DFT results

Formula & Space group & Theory & Volume [Å³/atom] \\
\hline
BaPdPtZn & R3m & DFT-r2SCAN & 23.5 \\
Cu$_7$Si & Fm$\bar{3}$m & MACE-MPA-0 (machine-learned potential) & 11.9 \\